Crystal; Space group; Functional; Result
orthorhombic In2Ga2N3Sb; Amm2; PBEsol+D3(BJ); unit cell volume (Z = 2) 267.1 Å³
orthorhombic Rb3NaLiI5; Imm2; HISS; "volume of the conventional unit cell 805.1 Å³; number of formula units Z 2"
tetragonal SnGeO4; P-42_1m; rigid-ion Morse (force field); "unit cell volume 127.5 Å³; number of formula units Z 2"
monoclinic Hf2ZrTiS8; C2/m; MACE-MPA-0+D3(BJ) (machine-learned potential); "unit cell volume 505.5 Å³; number of atoms in the cell 24"